formula  symmetry  method  remark  result
LaCu$_4$Si$_2$  Cmmm  DFT (r2SCAN)  -  energy above the hull (EAH) 44 meV per atom; E$_{coh}$ 4.52 eV atom⁻¹; DOS at the Fermi level 0.29 per eV per atom; unrenormalised electronic heat capacity coefficient 4.90 mJ/(mol K²); ρ$_{calc}$ 6.88 g/cc
Sc3RuC4  C2/m  DFT (r2SCAN)  -  energy above the hull (EAH) 0.0 meV per atom; E$_{coh}$ 6.69 eV atom⁻¹; DOS at the Fermi level 0.24 per eV per atom; unrenormalised electronic heat capacity coefficient 4.48 mJ/(mol K²); ρ$_{calc}$ 5.11 g/cc
L12 FeNi3  Pm-3m  r²SCAN, quasi-harmonic to first order, at constant pressure, with the electrons' part, if any  -  heat capacity at constant pressure at room temperature (r2SCAN) 94.4 J/(mol K)
Sr$_4$Tl$_2$N  I4$_1$/amd  DFT (r2SCAN)  -  energy above the hull (EAH) 0.0 meV per atom; E$_{coh}$ 2.91 eV atom⁻¹; DOS at the Fermi level 0.45 per eV per atom; unrenormalised electronic heat capacity coefficient 7.42 mJ/(mol K²); ρ$_{calc}$ 6.12 g/cc; SOC-corrected formation energy -0.633 eV atom⁻¹
HfTi$_6$Sn  Amm2  DFT (r2SCAN)  -  energy above the hull (EAH) 74 meV per atom; E$_{coh}$ 4.82 eV atom⁻¹; DOS at the Fermi level 0.75 per eV per atom; unrenormalised electronic heat capacity coefficient 14.08 mJ/(mol K²); ρ$_{calc}$ 6.57 g/cc; SOC-corrected formation energy -0.106 eV atom⁻¹
Ti$_5$TaRh$_2$  I4/mmm  DFT (r2SCAN)  -  energy above the hull (EAH) 95 meV per atom; E$_{coh}$ 5.69 eV atom⁻¹; DOS at the Fermi level 0.78 per eV per atom; unrenormalised electronic heat capacity coefficient 14.64 mJ/(mol K²); ρ$_{calc}$ 8.25 g/cc; SOC-corrected formation energy -0.407 eV atom⁻¹
a-Ge$_{35}$As$_{17}$Se$_{48}$ (at.%)  -  r²SCAN+rVV10  a learned potential made the glass  vibrational entropy at 300 K 4.73 k_B per atom; zero-point energy 27.8 meV per atom
Y$_5$Ir$_2$Te$_2$  Cmce  r²SCAN+rVV10  -  energy above the hull (EAH) 12 meV per atom; E$_{coh}$ 5.84 eV atom⁻¹; DOS at the Fermi level 0.46 per eV per atom; unrenormalised electronic heat capacity coefficient 9.72 mJ/(mol K²); ρ$_{calc}$ 7.74 g/cc; SOC-corrected formation energy -1.172 eV atom⁻¹